DFT results

Sc2NiIr3 (R-3m)
functional: r2SCAN
optical dielectric constant (real part, 633 nm): -7.9
dielectric loss factor ε″ at 633 nm wavelength: 35

TiGeO4 (Cmmm), temperature: 300, grain: 20
functional: Boltzmann equation in r2SCAN
directionally averaged lattice thermal conductivity κL at 300 K from the r2SCAN phonon BTE: 19.72 W m⁻¹ K⁻¹
smallest principal value of the lattice thermal conductivity tensor at 300 K from the Boltzmann transport equation with r²SCAN: 13.84 W m⁻¹ K⁻¹
r2SCAN Boltzmann-transport lattice thermal conductivity anisotropy (highest/lowest direction) at 300 K: 2.08
r2SCAN BTE mode-averaged phonon linewidth normalized by frequency at 300 K: 2.33 %
relative coherence contribution to the lattice thermal conductivity at 300 K (BTE, r2SCAN): 2.41 %
r²SCAN κl,avg at T = 300 K and grain size d = 20 nm: 8.6 W m⁻¹ K⁻¹

niobium cobalt boride (NbCo₂B₂) (No. 11)
functional: r2SCAN
L*: 79
a* (CIELAB colour): 1
b* (CIELAB color): 3
chroma C*: 3

SrTiSi₃O₉ (No. 188)
functional: r2SCAN
average volume per atom: 13 A^3/atom

rhombohedral BiAlO₃
functional: PBEsol, with HSE06's band energies
acoustic-phonon resistivity share ρac/ρ for electrons (nearest 5%): 20 %
electron momentum relaxation time: 18 fs
mobility of electrons along the most favourable axis, calculated with full matrix elements: 67 cm²/Vs
abs(S) at ne = 10¹⁸ cm⁻³ (same model): 440 μV K⁻¹
electron density-of-states effective mass (HSE06): 1.09 m_0
ab-plane electron mobility μe for tetragonal, trigonal or hexagonal symmetry: 67 cm²/Vs

BiPt3O8 (P63mc), at 300 K
functional: r2SCAN
phonon frequency below which 50% of the heat is carried for a grain size of 100 nm: 72 1/cm
phonon frequency below which 90% of the heat is carried for a grain size of 100 nm: 213 1/cm

SrAg2(CO3)2 (P-3)
functional: r2SCAN+rVV10
E_f: -1.5 eV/atom

H₄Pb₂CuO₄I₂ (No. 99)
functional: PBEsol+U
maximum local spin moment: 0.692 μ_B

intermetallic Ti₂Zn₃Ga₃ (No. 47)
functional: r2SCAN
EFG Vzz (Ti): -0.20 ×10²¹ V/m²
EFG asymmetry (Ti): 0.98
size of the Ti NMR quadrupolar coupling CQ: 1.20 MHz
Ti NQR frequency ν_NQR (highest line): 0.230 MHz

Sc6Sn2As (P-62m)
functional: r2SCAN
Curie point temperature: 308 K
T_ord (mean field): 470 K
Curie–Weiss temperature: 464 K
magnon bandwidth: 584 meV

ullmannite-type PdSbS
functional: r2SCAN
average volume per atom: 20 A^3/atom

Cd₂(SO₄)(OH)₂ (No. 15), point defect C_O, 8f site at (0.11, 0.42, 0.41), most favorable growth conditions for the defect
functional: r2SCAN with HSE06 band edges
formation energy E_f of the defect with charge +2 for a Fermi level at the top of the valence band: 0.04 eV
formation energy E_f of the defect with charge +1 for a Fermi level at the top of the valence band: 2.28 eV
formation energy E_f of the defect with charge -1 for a Fermi level at the top of the valence band: 9.08 eV
formation energy E_f of the defect with charge -2 for a Fermi level at the top of the valence band: 13.13 eV

Tl₆SI₄ (No. 128)
functional: PBE+D3
E_f: -0.6 eV/atom
experiment: formation enthalpy -595.1 kJ/mol (298 K, EMF)

P-4m2 AlInP2(100) [zincblende (110)] on C2/c Li3TaO4(001)
functional: r2SCAN+rVV10 with HSE06 band edges
ΔEv (AlInP₂ relative to Li₃TaO₄): 3.30 eV
ΔEc (AlInP₂ relative to Li₃TaO₄): -0.667 eV

molybdenum iridium boride (Mo₂Ir₃B₅) (No. 44)
functional: r2SCAN
unscreened free-electron (Drude) plasma energy: 4.10 eV
minimum unscreened plasma energy over polarizations: 3.52 eV
fraction of incident sunlight absorbed by an opaque specimen: 42 %
daylight transmittance of a 10 nm film: 19 %
hyperbolic bandwidth: 0.00 eV
avg. Im ε_inter for λ from 800 to 2500 nm: 41

nickel rhodium selenide (Ni₃Rh₃Se₈) (No. 166)
functional: r2SCAN
DOS at EF: 0.54 per eV per atom

Pd₅In₃ in contact with GaN(0001)
functional: r2SCAN
interface energy: 1.75 J/m^2

Ni2PdSe4 (Fd-3m)
functional: r2SCAN
imaginary dielectric function ε2 (interband only) at 0.5 eV: 68
imaginary dielectric function ε2 (interband only) at 0.75 eV: 54
imaginary dielectric function ε2 (interband only) at 1 eV: 33
imaginary dielectric function ε2 (interband only) at 1.25 eV: 24
imaginary dielectric function ε2 (interband only) at 1.5 eV: 22
imaginary dielectric function ε2 (interband only) at 2 eV: 17

sodium tin chloride (Na₄SnCl₆) (No. 63)
functional: r2SCAN
EFG Vzz (Sn): 6.81 ×10²¹ V/m²
EFG asymmetry (Sn): 0.59

Hf₄Ti₃CN₆ (No. 160)
functional: v2-sregTM
density of electronic states g(E) within roughly 0.4 eV on either side of the Fermi level: 0.343 states/eV per atom

niobium telluride (Nb₂Te₃) (No. 12)
functional: r2SCAN+rVV10
per-axis rms displacement of Nb atoms from equilibrium at 298 K: 0.089 Å
per-axis rms displacement of Te atoms from equilibrium at 298 K: 0.085 Å

Cs₂RuCl₄F₂ (No. 139)
functional: r2SCAN+rVV10
formation energy relative to the convex hull: 14 meV atom⁻¹
energy of cohesion: 3.65 eV/atom
density: 3.72 g/cm3

InP (indium phosphide), point defect As_P, at the allowed chemical potentials that minimize its formation energy
functional: r2SCAN+rVV10 with HSE06 band edges
formation energy E_f of the defect with charge 0 for a Fermi level at the top of the valence band: 0.02 eV

lanthanum bismuth sulfide (La₃Bi₂S) (No. 164)
functional: r2SCAN
rigidity modulus: 33 GPa
E: 84 GPa